First-principles data

Crystal & Space group & Functional & Remark & Magnetic moment [μB per formula unit] \\
\hline
LiYbO$_{2}$ & I4$_{1}$/amd & DFT-r2SCAN & the magnetic order is undecided & 1.0 \\
Cs$_{3}$(O$_{2}$)$_{2}$ & Fdd2 & DFT-r2SCAN & the magnetic order is undecided & 1.00 \\
Ru$_{2}$CoCuAl$_{4}$ & P4mm & HISS & another spin order may be lower & 1.10 \\
NbFe$_{2}$B$_{4}$ & Immm & DFT-PBEsol & other calculations of this phase find no net moment & 1.95 \\
MAX-phase Ti$_{2}$GaN & - & r2SCAN+rVV10 & - & 0.00 \\
Ni$_{3}$AsO$_{6}$ & P1 & r2SCAN+U & - & 0.00 \\
PrCo2B2 & I4/mmm & PBEsol+SOC & other calculations of this phase find no net moment & 1.78 \\
MoMnAl$_{2}$ & P4mm & DFT-r2SCAN & - & 0.00 \\
Ca3Co5AlSi6 & Pmm2 & DFT-r2SCAN & the magnetic order is undecided & 0.27 \\
Pb2BiF4 & R3m & r2SCAN+rVV10 & - & 0.00 \\
Hf$_{6}$SnO$_{13}$ & P-1 & DFT-r2SCAN & - & 0.00 \\
CoPd$_{3}$Be$_{4}$ & P4/mmm & DFT-r2SCAN & - & 0.00 \\
PdRh2Nb4Se12 & C2/m & r2SCAN+rVV10 & - & 0.00 \\
Mn3FePb2F12 & C2 & DFT-r2SCAN & another spin order may be lower & 19.00 \\
CdZnI$_{4}$ & I4$_{1}$cd & r2SCAN+rVV10 & - & 0.00 \\
Li$_{5}$V$_{6}$O$_{12}$ & P-1 & PBE+U & another spin order may be lower & 10.99 \\
Sc2TcAu & P4/mmm & DFT-r2SCAN & - & 0.00 \\
TlPb$_{7}$ & Fm-3m & DFT-r2SCAN & - & 0.00 \\
Zn$_{2}$VReO$_{8}$ & C2 & DFT-r2SCAN & - & 0.00 \\
Pa$_{2}$Co$_{6}$C & Fm-3m & revTPSS & - & 0.00 \\
Sr2YTaO6 & Fm-3m & r2SCANh & - & 0.00 \\
CuNb$_{5}$B$_{2}$ & I4/mcm, no. 140 & DFT-r2SCAN & - & 0.00 \\
CdS & Pm-3m & DFT-PBE & - & 0.00 \\
Na2MoOF5 & I4mm & LDA+U+SOC & another spin order may be lower & 1.00 \\